Calculated properties

orthorhombic GeS [Pnma], temperature: 300, mass of: S, mass: 79.0 by Boltzmann equation in r2SCAN+D4, with S's mass set to 79 -> share of the lattice thermal conductivity that is tunnelling between modes at 300 K by the Boltzmann equation in r2SCAN, with one element's mass changed 2.00 %, share of the heat-carrying phonons' scattering that is by four-phonon collisions at 300 K by the Boltzmann equation in r2SCAN, with one element's mass changed 11.0 %, free path beyond which half of the heat is carried at 300 K by the Boltzmann equation in r2SCAN, with one element's mass changed 20.4 nm, lattice thermal conductivity along a at 300 K by the Boltzmann equation in r2SCAN, with one element's mass changed 1.51 W/(m K), lattice thermal conductivity along b at 300 K by the Boltzmann equation in r2SCAN, with one element's mass changed 10.12 W/(m K), lattice thermal conductivity along c at 300 K by the Boltzmann equation in r2SCAN, with one element's mass changed 4.00 W/(m K)
lanthanum hafnate pyrochlore, temperature: 300, mass of: La, mass: 88.9 by Boltzmann equation in r2SCAN, with La's mass set to 88.9 -> share of the lattice thermal conductivity that is tunnelling between modes at 300 K by the Boltzmann equation in r2SCAN, with one element's mass changed 17.48 %, share of the heat-carrying phonons' scattering that is by four-phonon collisions at 300 K by the Boltzmann equation in r2SCAN, with one element's mass changed 7.5 %, free path beyond which half of the heat is carried at 300 K by the Boltzmann equation in r2SCAN, with one element's mass changed 40.1 nm, lattice thermal conductivity along a at 300 K by the Boltzmann equation in r2SCAN, with one element's mass changed 3.55 W/(m K), lattice thermal conductivity along b at 300 K by the Boltzmann equation in r2SCAN, with one element's mass changed 3.55 W/(m K), lattice thermal conductivity along c at 300 K by the Boltzmann equation in r2SCAN, with one element's mass changed 3.55 W/(m K)
chalcopyrite copper gallium telluride, temperature: 300, mass of: Ga, mass: 115.0 by Boltzmann equation in r2SCAN+rVV10, with Ga's mass set to 115 -> share of the lattice thermal conductivity that is tunnelling between modes at 300 K by the Boltzmann equation in r2SCAN, with one element's mass changed 1.36 %, share of the heat-carrying phonons' scattering that is by four-phonon collisions at 300 K by the Boltzmann equation in r2SCAN, with one element's mass changed 15.3 %, free path beyond which half of the heat is carried at 300 K by the Boltzmann equation in r2SCAN, with one element's mass changed 174.6 nm, lattice thermal conductivity along a at 300 K by the Boltzmann equation in r2SCAN, with one element's mass changed 11.67 W/(m K), lattice thermal conductivity along b at 300 K by the Boltzmann equation in r2SCAN, with one element's mass changed 11.67 W/(m K), lattice thermal conductivity along c at 300 K by the Boltzmann equation in r2SCAN, with one element's mass changed 12.08 W/(m K)
ordered AuIn0.5Ga0.5O2 [P-3m1], temperature: 300, mass of: Au, mass: 107.9 by Boltzmann equation in r2SCAN, with Au's mass set to 107.9 -> share of the lattice thermal conductivity that is tunnelling between modes at 300 K by the Boltzmann equation in r2SCAN, with one element's mass changed 1.79 %, share of the heat-carrying phonons' scattering that is by four-phonon collisions at 300 K by the Boltzmann equation in r2SCAN, with one element's mass changed 10.8 %, free path beyond which half of the heat is carried at 300 K by the Boltzmann equation in r2SCAN, with one element's mass changed 65.5 nm, lattice thermal conductivity along a at 300 K by the Boltzmann equation in r2SCAN, with one element's mass changed 10.42 W/(m K), lattice thermal conductivity along b at 300 K by the Boltzmann equation in r2SCAN, with one element's mass changed 10.42 W/(m K), lattice thermal conductivity along c at 300 K by the Boltzmann equation in r2SCAN, with one element's mass changed 21.47 W/(m K)
Be3WN4 [Pmn2_1], temperature: 300, mass of: W, mass: 14.0 by Boltzmann equation in r2SCAN, with W's mass set to 14 -> share of the lattice thermal conductivity that is tunnelling between modes at 300 K by the Boltzmann equation in r2SCAN, with one element's mass changed 1.00 %, share of the heat-carrying phonons' scattering that is by four-phonon collisions at 300 K by the Boltzmann equation in r2SCAN, with one element's mass changed 9.0 %, free path beyond which half of the heat is carried at 300 K by the Boltzmann equation in r2SCAN, with one element's mass changed 55.4 nm, lattice thermal conductivity along a at 300 K by the Boltzmann equation in r2SCAN, with one element's mass changed 66.71 W/(m K), lattice thermal conductivity along b at 300 K by the Boltzmann equation in r2SCAN, with one element's mass changed 61.86 W/(m K), lattice thermal conductivity along c at 300 K by the Boltzmann equation in r2SCAN, with one element's mass changed 73.42 W/(m K)
ordered MgSe0.5S0.5 [P-4m2], temperature: 300, mass of: Se, mass: 32.1 by Boltzmann equation in r2SCAN, with Se's mass set to 32.1 -> share of the lattice thermal conductivity that is tunnelling between modes at 300 K by the Boltzmann equation in r2SCAN, with one element's mass changed 0.33 %, share of the heat-carrying phonons' scattering that is by four-phonon collisions at 300 K by the Boltzmann equation in r2SCAN, with one element's mass changed 12.1 %, free path beyond which half of the heat is carried at 300 K by the Boltzmann equation in r2SCAN, with one element's mass changed 66.7 nm, lattice thermal conductivity along a at 300 K by the Boltzmann equation in r2SCAN, with one element's mass changed 32.99 W/(m K), lattice thermal conductivity along b at 300 K by the Boltzmann equation in r2SCAN, with one element's mass changed 32.99 W/(m K), lattice thermal conductivity along c at 300 K by the Boltzmann equation in r2SCAN, with one element's mass changed 29.84 W/(m K)